DFT results

ZrTi2Ga (P4/mmm) was studied in r2SCAN, where its principal EFG component Vzz at the Zr site equals 0.85 ×10²¹ V/m², its asymmetry parameter η of the Zr EFG tensor equals 0.00, its Zr NQCC (absolute value) equals 3.63 MHz, its highest nuclear quadrupole resonance frequency of zirconium equals 1.09 MHz, its principal EFG component Vzz at the Ti site equals -2.43 ×10²¹ V/m² and its asymmetry parameter η of the Ti EFG tensor equals 0.25.
Within r2SCAN, RuRh3Be16Al4 (Pm) is found to have a theoretical energy band gap of 0.00 eV.
Cs2KFeF6 double perovskite(110) surface (top layer 2 F, then Cs2KFeF2) was studied in r2SCAN+U, where its local magnetic moment of the topmost Fe atoms equals 4.04 μ_B.
Within r2SCAN, Zr2TiAgC (P4/mmm) is found to have a shear elastic modulus of 95.9 GPa, a Young modulus of 237 GPa, a Poisson's ratio ν of 0.23, a volumetric mass density of 6.72 g/cm³, a bulk modulus of 149 GPa and a universal anisotropy of 0.27.
In2GaAlSb3As (P1) (-1% biaxial strain in the (001) plane) was studied in PBEsol0, where its theoretical energy band gap equals 1.62 eV.
Within r2SCAN, LiB(OH)4 (Pbca) is found to have a r.m.s. amplitude of vibration of boron parallel to the a axis at 298 K of 0.092 angstrom, an rms vibrational amplitude of B in the b direction at 298 K of 0.102 angstrom, a B c-axis RMS displacement at 298 K of 0.093 angstrom, a r.m.s. amplitude of vibration of oxygen parallel to the a axis at 298 K of 0.107 angstrom, an rms vibrational amplitude of O in the b direction at 298 K of 0.120 angstrom and an O c-axis RMS displacement at 298 K of 0.112 angstrom.
Ir2ZnAl (P4/mmm) was studied in r2SCAN, where its volume equals 13.4 Å³ per atom.
Within r2SCAN, Ca2ScPd2 (P4/mbm) is found to have a L* (CIELAB colour) of 76, a CIELAB a* (+ red, − green) of 2, a CIELAB b* (+ yellow, − blue) of 3 and a chroma C* of 4.
KPuN2 (R-3m) was studied in r2SCAN, where its unscreened plasma frequency equals 2.20 eV, its root-mean-square Fermi velocity equals 3.03 ×10⁵ m/s, its bulk resistivity × electron mean free path equals 37.1 ×10⁻¹⁶ Ω m², its plasma frequency along the direction where it is lowest equals 0.08 eV, its maximum plasma frequency equals 2.69 eV and its resistivity scaling figure of merit ρλ for the best axis equals 24.7 ×10⁻¹⁶ Ω m².
Within r2SCAN, KNOF2 (Pnma) is found to have a 44 component of the elastic stiffness tensor in Voigt notation of 9.7 GPa, a 55 component of the elastic stiffness tensor in Voigt notation of 7.1 GPa and a 66 component of the elastic stiffness tensor in Voigt notation of 12.9 GPa.
Li2HgCl4 (P-42m) was studied in HSE06, where its theoretical energy band gap equals 4.11 eV.
Within r2SCAN+U, Sr2UZrO6 (P2_1/c) is found to have a dNN(Zr–O) of 2.11 angstrom, a dNN(U–O) of 2.25 angstrom and a dNN(Sr–O) of 2.50 angstrom.
Within r2SCAN, Ca2Au2Zn (Immm) is found to have a principal EFG component Vzz at the Ca site of -1.11 ×10²¹ V/m², an asymmetry parameter η of the Ca EFG tensor of 0.47, a Ca NQCC (absolute value) of 1.09 MHz, a highest nuclear quadrupole resonance frequency of calcium of 0.228 MHz, a principal EFG component Vzz at the Zn site of 6.67 ×10²¹ V/m² and an asymmetry parameter η of the Zn EFG tensor of 0.09.
Within r2SCAN+U, Li3TiV2O6 (P-1) is found to have an E_hull of 11 meV atom⁻¹ and a volumetric mass density of 4.08 g/cm³.
Sm4N2S3 (C2/m) was studied in r2SCAN, where its r.m.s. amplitude of vibration of samarium parallel to the a axis at 298 K equals 0.076 angstrom, its rms vibrational amplitude of Sm in the b direction at 298 K equals 0.070 angstrom, its Sm c-axis RMS displacement at 298 K equals 0.074 angstrom, its r.m.s. amplitude of vibration of nitrogen parallel to the a axis at 298 K equals 0.088 angstrom, its rms vibrational amplitude of N in the b direction at 298 K equals 0.077 angstrom and its N c-axis RMS displacement at 298 K equals 0.083 angstrom.
Within PBEsol+D3, Cd2B (P-3m1) is found to have a DOS within ~0.2 eV of EF of 0.318 states/eV per atom.
Within r2SCAN+rVV10, C8H5BrO4 (P-1) is found to have an electron effective mass along the b axis of 1.5 m₀, a me* (16° from [001]) of 16 m₀ and a mn* at 11° to the bc-plane normal of 27 m₀.
La4Ir2Br (R-3m) was studied in r2SCAN+rVV10, where its bare intraband plasma frequency ħω_p equals 2.30 eV, its minimum principal-axis bare plasma energy ħω_p,min equals 1.45 eV, its ħω of the lowest plasmon equals 10.42 eV, its plasmonic FOM (−Re ε/Im ε) at 633 nm equals 0.15, its solar-weighted absorptance of an optically thick sample equals 54 % and its visible transmittance T_vis at a film thickness of 10 nm equals 54 %.
CaPdAs (I4_1md) was studied in r2SCAN, where its reflectivity at 450 nm equals 40 %, its reflectivity at 550 nm equals 45 %, its reflectivity at 633 nm equals 43 % and its reflectivity at 650 nm equals 44 %.
Within r2SCAN with HSE06 band edges, the O_i defect in RbNbO3 (P4mm) (in the growth that favours it most) (remark: further charges may be stable) is found to have a formation energy at the VBM for charge state 0 of 2.11 eV and a formation energy at the VBM for charge state -2 of 5.80 eV.
PdTi6S12 (C2/m) was studied in r2SCAN, where its E_form equals -1.44 eV/atom.
Holes in the valence band of beta-HfNI was studied in r2SCAN+SOC (remark: The undoped crystal's own electrons and holes change the coefficient by 10 μV/K or more up to 10¹⁸ per cm³ at 900 K, and the second set's often at heavier doping and lower temperature too. Those values hang on the gap, and on giving electrons and holes the same relaxation time. r2SCAN usually makes a gap too narrow. HSE06 gives these bands a gap of 1.32 eV), where its peak relaxation-time-normalized power factor at room temperature equals 4.3 ×10¹⁰ W/(m K² s), its peak relaxation-time-normalized power factor at 600 K equals 12 ×10¹⁰ W/(m K² s) and its peak relaxation-time-normalized power factor at 900 K equals 21 ×10¹⁰ W/(m K² s).
YZrPSe (R3m) was studied in r2SCAN, where its principal EFG component Vzz at the Y site equals -0.68 ×10²¹ V/m², its asymmetry parameter η of the Y EFG tensor equals 0.00, its principal EFG component Vzz at the Zr site equals -0.18 ×10²¹ V/m², its asymmetry parameter η of the Zr EFG tensor equals 0.00, its Zr NQCC (absolute value) equals 0.775 MHz and its highest nuclear quadrupole resonance frequency of zirconium equals 0.233 MHz.
Nd2SiO4Se (Pbcm) was studied in r2SCAN, where its incompressibility equals 111 GPa.